Simulation summary

- F₆PbV (P1̄): HSE06 sizes of the largest moments within atomic spheres (V) 0.78 μB
- CaCo₂CuF₈ (Cmmm): HSE06 sizes of the largest moments within atomic spheres (Co) 2.65 μB, sizes of the largest moments within atomic spheres (Cu) 0.84 μB